Task: estimate the DFT-r2SCAN result for Ba3RhZn2 [Pnma].
Answer: N(EF) 0.77 per eV per atom

Task: estimate the DFT-r2SCAN result for AlCaInSe4 [I-4] (-2% (100) biaxial strain).
Answer: CBM effective mass 0.32 mₑ

Q: What does r2SCAN+U give for Ce2Br5 [P21/m]?
A: The elastic shear modulus is 13.3 GPa, the tensile modulus is 33.1 GPa, the Poisson's ratio is 0.24, the mass density is 4.91 g/cc, the K is 19.7 GPa and the universal anisotropy index A^U is 0.76.

Task: estimate the DFT-PBEsol result for Al2BGaN4 [I-42m] (-3% (001) biaxial strain).
Answer: lowest zone-center optical phonon frequency (negative if imaginary) 259.4 cm⁻¹, average high-frequency dielectric constant 5.156, average κL at 300 K 96.86 W/mK, 300 K lattice thermal conductivity (LTC) transverse to the c axis 103.1 W/mK, c-axis lattice thermal conductivity at 300 K 84.36 W/mK and mean κ_lat of the monoisotopic crystal at T = 300 K 102.3 W/mK

Q: What does DFT-r2SCAN give for C3Hf4Zn [P63/mmc]?
A: The ⟨V_Bader⟩(Hf) is 12.5 Å3, the ⟨V_Bader⟩(Zn) is 23.7 Å3 and the ⟨V_Bader⟩(C) is 13.9 Å3.

Task: estimate the DFT-r2SCAN result for Ba2Nb2O5 [P4/nmm].
Answer: calculated band gap Eg 0.00 eV

Q: What does DFT-HSE06 give for C10H20N6NiO8S2 [P-1]?
A: The calculated Eg^dir is 3.76 eV and the bandgap calculated with spin–orbit coupling (SOC) is 3.72 eV.

Task: estimate the DFT-PBEsol result for AlCo2Ni [P4/mmm].
Answer: magnetic moment 0.69 μB per atom

Task: estimate the DFT-HSE06 result for CsNaMg2As2 [P4mm].
Answer: calculated Eg^dir 1.478 eV

Q: What does DFT-r2SCAN give for HfAu2Zn8 [Immm]?
A: The mean Bader effective charge QB of Hf is 1.45 e, the mean Bader effective charge QB of Au is -0.96 e and the mean Bader effective charge QB of Zn is 0.06 e.

Q: What does DFT-r2SCAN give for B4O8Th [C2/c]?
A: The average self-force constant of Th is 264 N/m, the average self-force constant of B is 515 N/m and the average self-force constant of O is 396 N/m.

Q: What does DFT-r2SCAN give for AlK2LiP2 [Ibam]?
A: The conduction-band Fröhlich electron–phonon coupling constant is 1.28, the polaron binding energy for electrons is 47 meV, the electron polaron effective mass is 0.71 mₑ, the hole Fröhlich parameter αh is 2.55, the hole polaron binding energy is 92 meV and the hole effective mass including the polaron correction is 3.3 mₑ.

Q: What does r2SCAN with HSE06 band edges give for the hydrogen interstitial in InLaS3 [Pnma]?
A: The E(+1/-1) - E_VBM is 1.63 eV and the E_CBM - E(+1/-1) is 0.16 eV.

Q: What does DFT-r2SCAN give for ordered CuIn0.5Al0.5Se2 [I-42m]?
A: The lowest zone-center optical phonon frequency (negative if imaginary) is 58.36 cm⁻¹.

Q: What does mTASK give for ordered CsI1.5Br0.5 [Cm] (remark: doubtful)?
A: The reciprocal of the direction-averaged inverse hole effective mass is 1.479 mₑ.

Q: What does DFT-r2SCAN give for ordered Ta0.25Nb0.75Mn2 [P1]?
A: The atomic volume is 14.5 Å^3/atom.